We ran r2SCAN meta-GGA on CuAl (space group Cm) (remark: metallic, and in good metals electrons carry most of the heat) and found that its Wiedemann–Franz estimate of κ_e at T = 300 K is 87 W/m·K, its B/G is 2.17, its v_l is 6.05 km s⁻¹, its transverse sound velocity is 3.23 km s⁻¹, its mean acoustic wave velocity is 3.61 km s⁻¹, its Debye temp. is 456 K and its glass limit of κ_lat is 1.3 W/m·K.

When Ti4C2SeS (space group P-6m2) is calculated with r2SCAN meta-GGA (remark: metallic, and in good metals electrons carry most of the heat), the Wiedemann–Franz estimate of κ_e at T = 300 K is 36 W/m·K, the B/G is 1.35, the v_l is 8.26 km s⁻¹, the transverse sound velocity is 5.04 km s⁻¹, the mean acoustic wave velocity is 5.57 km s⁻¹, the Debye temp. is 706 K and the glass limit of κ_lat is 1.9 W/m·K.

We ran r2SCAN meta-GGA on Ti3NbRu4 (space group Pmmm) (remark: metallic, and in good metals electrons carry most of the heat) and found that its Wiedemann–Franz estimate of κ_e at T = 300 K is 54 W/m·K, its B/G is 2.10, its v_l is 6.54 km s⁻¹, its transverse sound velocity is 3.53 km s⁻¹, its mean acoustic wave velocity is 3.94 km s⁻¹, its Debye temp. is 478 K and its glass limit of κ_lat is 1.3 W/m·K.

We ran r2SCAN meta-GGA on hafnium tin carbide MAX phase (remark: metallic, and in good metals electrons carry most of the heat) and found that its Wiedemann–Franz estimate of κ_e at T = 300 K is 47 W/m·K, its B/G is 1.58, its v_l is 4.83 km s⁻¹, its transverse sound velocity is 2.83 km s⁻¹, its mean acoustic wave velocity is 3.14 km s⁻¹, its Debye temp. is 361 K and its glass limit of κ_lat is 0.87 W/m·K.

We ran r2SCAN meta-GGA on NbCuSi2 (space group P4/nmm) (remark: metallic, and in good metals electrons carry most of the heat) and found that its Wiedemann–Franz estimate of κ_e at T = 300 K is 27 W/m·K, its B/G is 1.51, its v_l is 7.19 km s⁻¹, its transverse sound velocity is 4.27 km s⁻¹, its mean acoustic wave velocity is 4.72 km s⁻¹, its Debye temp. is 584 K and its glass limit of κ_lat is 1.5 W/m·K.

When PdGe2 (space group Pnnm) is calculated with r2SCAN meta-GGA (remark: metallic, and in good metals electrons carry most of the heat), the Wiedemann–Franz estimate of κ_e at T = 300 K is 37 W/m·K, the B/G is 2.37, the v_l is 4.71 km s⁻¹, the transverse sound velocity is 2.45 km s⁻¹, the mean acoustic wave velocity is 2.74 km s⁻¹, the Debye temp. is 314 K and the glass limit of κ_lat is 0.79 W/m·K.

When Y3Sc2Cu3 (space group Immm) is calculated with r2SCAN meta-GGA (remark: metallic, and in good metals electrons carry most of the heat), the Wiedemann–Franz estimate of κ_e at T = 300 K is 14 W/m·K, the B/G is 1.85, the v_l is 4.72 km s⁻¹, the transverse sound velocity is 2.64 km s⁻¹, the mean acoustic wave velocity is 2.94 km s⁻¹, the Debye temp. is 314 K and the glass limit of κ_lat is 0.71 W/m·K.

We ran r2SCAN meta-GGA on Pd7Se2 (space group P2_1/c) (T = 300 K) (remark: metallic, and in good metals electrons carry most of the heat; the lattice part leaves out scattering by electrons, so may be too high) and found that its electronic thermal conductivity at 300 K from the Wiedemann–Franz law (PBEsol) is 8.8 W/m·K, its a-axis κ_ph within one 100 nm crystallite is 0.75 W/m·K, its lattice thermal conductivity along the b axis within a single 100 nm grain is 0.88 W/m·K and its lattice contribution to the thermal conductivity along c within one grain of size 100 nm is 0.65 W/m·K.

We ran r2SCAN meta-GGA on Ti6RhTe2 (space group P-62m) (remark: metallic, and in good metals electrons carry most of the heat) and found that its Wiedemann–Franz estimate of κ_e at T = 300 K is 8.9 W/m·K, its B/G is 2.20, its v_l is 5.63 km s⁻¹, its transverse sound velocity is 2.99 km s⁻¹, its mean acoustic wave velocity is 3.35 km s⁻¹, its Debye temp. is 381 K and its glass limit of κ_lat is 0.95 W/m·K.

When ZrTi3Ge2 (space group I4mm) is calculated with r2SCAN meta-GGA (remark: metallic, and in good metals electrons carry most of the heat), the electronic thermal conductivity at 300 K from the Wiedemann–Franz law (PBEsol) is 18 W/m·K, the B/G is 1.83, the v_l is 6.09 km s⁻¹, the transverse sound velocity is 3.42 km s⁻¹, the mean acoustic wave velocity is 3.81 km s⁻¹, the Debye temp. is 438 K and the glass limit of κ_lat is 1.1 W/m·K.

When ZrTaCN (space group R3m) is calculated with r2SCAN meta-GGA (remark: metallic, and in good metals electrons carry most of the heat), the Wiedemann–Franz estimate of κ_e at T = 300 K is 36 W/m·K, the B/G is 1.61, the v_l is 7.04 km s⁻¹, the transverse sound velocity is 4.10 km s⁻¹, the mean acoustic wave velocity is 4.55 km s⁻¹, the Debye temp. is 597 K and the glass limit of κ_lat is 1.6 W/m·K.

We ran r2SCAN meta-GGA on HoNi4As2 (space group P42/mnm) (remark: metallic, and in good metals electrons carry most of the heat) and found that its Wiedemann–Franz estimate of κ_e at T = 300 K is 19 W/m·K, its B/G is 2.34, its v_l is 5.20 km s⁻¹, its transverse sound velocity is 2.71 km s⁻¹, its mean acoustic wave velocity is 3.04 km s⁻¹, its Debye temp. is 377 K and its glass limit of κ_lat is 1.0 W/m·K.

When ScAg2Al (space group Fm-3m) is calculated with r2SCAN meta-GGA (remark: metallic, and in good metals electrons carry most of the heat), the Wiedemann–Franz estimate of κ_e at T = 300 K is 42 W/m·K, the B/G is 3.20, the v_l is 4.68 km s⁻¹, the transverse sound velocity is 2.20 km s⁻¹, the mean acoustic wave velocity is 2.47 km s⁻¹, the Debye temp. is 283 K and the glass limit of κ_lat is 0.75 W/m·K.

We ran r2SCAN meta-GGA on Sc3Ni2In3 (space group P-62m) (remark: metallic, and in good metals electrons carry most of the heat) and found that its Wiedemann–Franz estimate of κ_e at T = 300 K is 22 W/m·K, its B/G is 1.96, its v_l is 4.88 km s⁻¹, its transverse sound velocity is 2.69 km s⁻¹, its mean acoustic wave velocity is 3.00 km s⁻¹, its Debye temp. is 335 K and its glass limit of κ_lat is 0.80 W/m·K.